Computed values

| Compound | Space group | Functional | Result |
|---|---|---|---|
| Zn8Ga2Al | C2/m | DFT (r2SCAN) | occupation n_3p per Al atom 3.4; centre of gravity of the occupied Al 3p states with respect to the Fermi energy -4.10 eV |
| La6AsS5 | C2/m | r2SCAN+rVV10 | occupation n_5d per La atom 2.0; occupation n_4f per La atom 0.2; centre of gravity of the occupied La 4f states with respect to the Fermi energy -2.45 eV; occupation n_4s per As atom 1.4; centre of gravity of the occupied As 4s states with respect to the Fermi energy -10.69 eV; occupation n_4p per As atom 3.7 |
| CoS2O6F2 (cobalt(II) fluorosulfate) | P-3 | r2SCAN+U+rVV10 | occupation n_3d per Co atom 7.2; DOS-weighted average of E − E_VBM over occupied Co 3d states -2.20 eV; occupation n_3p per S atom 1.3; DOS-weighted average of E − E_VBM over occupied S 3p states -7.06 eV; occupation n_2p per O atom 4.9; DOS-weighted average of E − E_VBM over occupied O 2p states -3.73 eV |
| CsPdI2Br6 | C2 | r2SCAN+rVV10 | occupation n_4p per Br atom 5.3; DOS-weighted average of E − E_VBM over occupied Br 4p states -2.34 eV |
| AcMgH5 | Cmcm | DFT (r2SCAN) | occupation n_6d per Ac atom 2.0; DOS-weighted average of E − E_VBM over occupied Ac 6d states -2.60 eV; occupation n_5f per Ac atom 0.5; DOS-weighted average of E − E_VBM over occupied Ac 5f states -1.56 eV; occupation n_1s per H atom 1.3; DOS-weighted average of E − E_VBM over occupied H 1s states -2.35 eV |
| AgCl2F2 | P4/mbm | r2SCAN+rVV10 | occupation n_4d per Ag atom 9.3; DOS-weighted average of E − E_VBM over occupied Ag 4d states -2.66 eV; occupation n_3p per Cl atom 4.8; DOS-weighted average of E − E_VBM over occupied Cl 3p states -3.12 eV; occupation n_2p per F atom 5.6; DOS-weighted average of E − E_VBM over occupied F 2p states -3.09 eV |
| LaPt2Ga5 | Immm | DFT (r2SCAN) | occupation n_4s per Ga atom 1.1; centre of gravity of the occupied Ga 4s states with respect to the Fermi energy -6.94 eV; occupation n_4p per Ga atom 2.1; centre of gravity of the occupied Ga 4p states with respect to the Fermi energy -4.05 eV |
| C10H10Cl2N6O2Zn | P2_1/m | r2SCAN+rVV10 | occupation n_3d per Zn atom 10; DOS-weighted average of E − E_VBM over occupied Zn 3d states -4.66 eV; occupation n_2p per C atom 2.5; DOS-weighted average of E − E_VBM over occupied C 2p states -5.39 eV; occupation n_2p per O atom 4.7; DOS-weighted average of E − E_VBM over occupied O 2p states -2.59 eV |
| Na3LaY2Te6 | C2/m | r2SCAN+rVV10 | occupation n_5d per La atom 1.8; occupation n_4f per La atom 0.2; DOS-weighted average of E − E_VBM over occupied La 4f states -0.98 eV; occupation n_4d per Y atom 1.8; occupation n_5s per Te atom 1.7; DOS-weighted average of E − E_VBM over occupied Te 5s states -10.06 eV |
| CaIn4Bi2 | P2_1/c | r2SCAN+rVV10 | occupation n_5s per In atom 1.3; centre of gravity of the occupied In 5s states with respect to the Fermi energy -5.05 eV; occupation n_5p per In atom 1.9; centre of gravity of the occupied In 5p states with respect to the Fermi energy -3.06 eV; occupation n_6s per Bi atom 1.8; centre of gravity of the occupied Bi 6s states with respect to the Fermi energy -10.85 eV |
| SrInAlGe2 | P3m1 | DFT (r2SCAN) | occupation n_4s per Ge atom 1.4; centre of gravity of the occupied Ge 4s states with respect to the Fermi energy -8.58 eV; occupation n_4p per Ge atom 3.4; centre of gravity of the occupied Ge 4p states with respect to the Fermi energy -2.72 eV |
| LaRh2Ga2 | I4/mmm | DFT (r2SCAN) | occupation n_4s per Ga atom 1.1; centre of gravity of the occupied Ga 4s states with respect to the Fermi energy -6.94 eV; occupation n_4p per Ga atom 2.1; centre of gravity of the occupied Ga 4p states with respect to the Fermi energy -2.80 eV |
| Y2Al2Ge | Cmcm | DFT (r2SCAN) | occupation n_4p per Ge atom 3.1; centre of gravity of the occupied Ge 4p states with respect to the Fermi energy -2.71 eV |
| PdPtSn2 | P2_1/m | DFT (r2SCAN) | occupation n_4d per Pd atom 9.3; centre of gravity of the occupied Pd 4d states with respect to the Fermi energy -3.32 eV; occupation n_5d per Pt atom 9.1; centre of gravity of the occupied Pt 5d states with respect to the Fermi energy -3.55 eV; occupation n_5s per Sn atom 1.5; centre of gravity of the occupied Sn 5s states with respect to the Fermi energy -7.33 eV |
| Ba3In2Si4 | C2/m | DFT (r2SCAN) | occupation n_3p per Si atom 3.4; centre of gravity of the occupied Si 3p states with respect to the Fermi energy -2.30 eV |
| C7H7N5O3 | P-1 | r2SCAN+rVV10 | occupation n_2p per C atom 2.2; DOS-weighted average of E − E_VBM over occupied C 2p states -6.49 eV; occupation n_1s per H atom 0.5; DOS-weighted average of E − E_VBM over occupied H 1s states -7.41 eV; occupation n_2p per O atom 4.7; DOS-weighted average of E − E_VBM over occupied O 2p states -4.21 eV |